First-principles data

Hg3STe2 (P3m1) by LDA (VWN) => calculated band-gap energy 0.0 eV
AgIn2SbTe2 (Cmc2_1), substitutional Dy on the Ag site by r2SCAN+rVV10 with HSE06 band edges (remark: further charges may be stable) => ZPL energy for hole capture by the 0 charge state 0.28 eV, reorganisation energy λ for hole capture by a centre of charge 0 0.18 eV, average phonon energy for hole capture in charge state 0 9 meV, lower bound on the Huang–Rhys factor S for hole capture in charge state 0 19.3, classical barrier for nonradiative hole capture in charge state 0 0.01 eV
Li₂Rh₂GeO₆ (#12) by r²SCAN => shortest Ge–O bond length 1.88 angstrom, shortest Rh–O bond length 2.02 angstrom, shortest Li–O bond length 2.16 angstrom
tetragonal strontium magnesium tungstate, Mg antisite on the W site (Mg_W) by r2SCAN with HSE06 band edges (remark: further charges may be stable) => emission FWHM at 300 K for electron capture in charge state -3 0.63 eV